Computed values

At the GGA-PBEsol level, Sb2RuFeO6 in Cm, #8 shows a mean atomic volume of 12.9 A^3/atom.
At the PET-MAD-S 1.6 (machine-learned potential) level, a neutral calcium-site vacancy in CaMg6Y2 intermetallic in P-31m, #162 (54-atom supercell, elemental reference states) shows a defect formation enthalpy ΔH_f of 1.25 eV.